First-principles data

crystal	theory	remark	mean Born charge (Al) [e]	mean Born charge (N) [e]	mean Born charge (O) [e]	mean Born charge (Sr) [e]	mean Born charge (Y) [e]
amorphous Al-Y-Sr-O-N (cation ratio Al:Y:Sr = 54:32:14, N/(N+O) = 0.12)	r2SCAN+rVV10	a learned potential made the glass	2.56	-2.38	-2.11	2.50	3.58